First-principles data

At the r2SCAN+rVV10 level, RaClF in P4/nmm shows a Vzz at the Ra nucleus of 1.75 ×10²¹ V/m², a η of the EFG at Ra of 0.00, a Vzz at the Cl nucleus of -1.15 ×10²¹ V/m², a η of the EFG at Cl of 0.00, an unsigned quadrupole coupling constant (QCC) of Cl of 2.28 MHz and a highest Cl NQR frequency of 1.14 MHz.